## Cu1 Na1 Te1 (space group Pnma, #62)
HSE results
theoretical least direct gap: 1.60 eV

## Co2 Ga2 Sc1 Zr1 (space group Pmn2_1, #31)
GGA-PBE results
shear modulus: 46.7 GPa
Young's modulus: 125 GPa

## Hf1 Se4 Ta1 (space group P2/m, #10), free-standing 2D crystal, 1-layer-thick film
PBE+D3(BJ) results
cleavage energy: 0.5 J/m2

## antifluorite lithium sulfide (space group Fm-3m, #225)
GGA-PBEsol results
remark: doubtful
lattice constant a: 5.695 Å
measured: a = 5.7 Å (fluorite)